Calculated properties

Formula & Space group & Theory & Result \\
\hline
Pb(AsF6)2 & P-4m2 & r2SCAN+rVV10 & unit cell volume (Z = 1) 225.6 Å³ \\
Ba2Sr6MnTi7O24 & Cmm2 & r2SCAN+U & unit cell volume (80 atoms) 964.0 Å³ \\
NbRuPtCu & P4mm & r2SCAN & unit cell volume 58.68 Å³; number of atoms in the cell 4 \\
TlYS2 & R3m & rSCAN & unit cell volume (hexagonal axes, Z = 3) 315.3 Å³ \\
LiIr2Sb & Fm-3m & r2SCAN & unit cell volume 233.3 Å³; number of formula units Z 4 \\
ZrIrAl & P-62m & r2SCAN & unit cell volume 156.1 Å³; number of atoms in the cell 9 \\
Zr2HIBr5 & Pm & optB86b-vdW & unit cell volume 265.1 Å³; number of formula units Z 1 \\
Li4Zn3 & I4/mmm & WC & unit cell volume (14 atoms) 199.8 Å³ \\
Hf3NiCu2Al3 & P-62m & r2SCAN & unit cell volume (9 atoms) 142.4 Å³ \\
Ho5S7 & C2/m & r2SCAN & unit cell volume 536.9 Å³; number of atoms in the cell 24 \\
Hg2MgSe2Te & Immm & HSE06 & unit cell volume (Z = 2) 291.9 Å³ \\
Pt5Sn & R32 & r2SCAN & unit cell volume (hexagonal axes) 288.2 Å³; number of atoms in the cell 18 \\